orthorhombic Ba2PtH6 (space group Cmce) / r2SCAN / rms displacement at 298 K (H, a): 0.169 Å / rms displacement at 298 K (H, b): 0.184 Å / rms displacement at 298 K (H, c): 0.184 Å
orthorhombic CuPtO2 (space group Pmna) / r2SCAN / rms displacement at 298 K (O, a): 0.065 Å / rms displacement at 298 K (O, b): 0.076 Å / rms displacement at 298 K (O, c): 0.077 Å
tetragonal Na2PtH4 (space group I4/mmm) / r2SCAN / rms displacement at 298 K (Na, c): 0.136 Å / rms displacement at 298 K (Na, perpendicular to c): 0.148 Å / rms displacement at 298 K (Pt, c): 0.112 Å / rms displacement at 298 K (Pt, perpendicular to c): 0.115 Å / rms displacement at 298 K (H, c): 0.225 Å / rms displacement at 298 K (H, perpendicular to c): 0.172 Å
monoclinic Ca2ScTaO6 (space group P2_1/m) / r2SCAN / rms displacement at 298 K (Ca, a): 0.083 Å / rms displacement at 298 K (Ca, b): 0.089 Å / rms displacement at 298 K (Ca, c): 0.080 Å / rms displacement at 298 K (Sc, a): 0.064 Å / rms displacement at 298 K (Sc, b): 0.060 Å / rms displacement at 298 K (Sc, c): 0.064 Å